PrCd3P3 [#194]
functional: HSE
remark: 4f levels left out
computed smallest direct gap: 1.46 eV
computed band gap with SOC: 0.96 eV

Ag2Cr2O7 [#2]
functional: HSE
computed smallest direct gap: 2.50 eV